Rh3NiY4 in Pm | r2SCAN | net moment: 0.00 μB/atom